Simulation summary

r2SCAN+U run on Li2Fe2Mo3O12 (Pbcn) finished: nearest-neighbour bond length d(Mo–O) = 1.74 Å, nearest-neighbour bond length d(Li–O) = 1.94 Å, nearest-neighbour bond length d(Fe–O) = 2.02 Å
r2SCAN+rVV10 run on C28H16N4O2S2 (P-1) finished: nearest-neighbour bond length d(C–H) = 1.08 Å, nearest-neighbour bond length d(C–N) = 1.16 Å, nearest-neighbour bond length d(C–O) = 1.35 Å, closest C–C contact distance = 1.36 Å, nearest-neighbour bond length d(C–S) = 1.72 Å
r2SCAN+U run on NpNaF4 (I41/amd) finished: nearest-neighbour bond length d(Np–F) = 2.40 Å, nearest-neighbour bond length d(Na–F) = 2.46 Å
r2SCAN+rVV10 run on UCsSe2 (P63/mmc) finished: nearest-neighbour bond length d(U–Se) = 2.96 Å, nearest-neighbour bond length d(Cs–Se) = 3.58 Å
r2SCAN+rVV10 run on PaScSr2S6 (P21/c) finished: nearest-neighbour bond length d(Sc–S) = 2.56 Å, nearest-neighbour bond length d(Pa–S) = 2.62 Å, nearest-neighbour bond length d(Sr–S) = 2.97 Å
DFT (r2SCAN) run on RuTiRhO6 (P-31c) finished: nearest-neighbour bond length d(Ru–O) = 1.95 Å, nearest-neighbour bond length d(Ti–O) = 1.95 Å, nearest-neighbour bond length d(Rh–O) = 2.02 Å
DFT (r2SCAN) run on Nb2Ta2TiB6 (Cmmm) finished: closest B–B contact distance = 1.74 Å, nearest-neighbour bond length d(Nb–B) = 2.36 Å, nearest-neighbour bond length d(Ta–B) = 2.39 Å, nearest-neighbour bond length d(Ti–B) = 2.43 Å
r2SCAN+rVV10 run on PbRa4S5 (I4) finished: nearest-neighbour bond length d(Pb–S) = 2.70 Å, nearest-neighbour bond length d(Ra–S) = 3.23 Å
DFT (r2SCAN) run on SrBi2B4O10 (P-1) finished: nearest-neighbour bond length d(B–O) = 1.34 Å, nearest-neighbour bond length d(Bi–O) = 2.11 Å, nearest-neighbour bond length d(Sr–O) = 2.53 Å
r2SCAN+rVV10 run on Cu2FrICl2 (P21/m) finished: nearest-neighbour bond length d(Cu–Cl) = 2.33 Å, nearest-neighbour bond length d(Cu–I) = 2.65 Å, nearest-neighbour bond length d(Fr–Cl) = 3.53 Å
DFT (r2SCAN) run on NpAg3Se4 (C2/m) finished: nearest-neighbour bond length d(Ag–Se) = 2.66 Å, nearest-neighbour bond length d(Np–Se) = 2.80 Å
r2SCAN+rVV10 run on Bi4Pt3Ce3 (I-43d) finished: nearest-neighbour bond length d(Pt–Bi) = 2.82 Å, nearest-neighbour bond length d(Ce–Pt) = 3.07 Å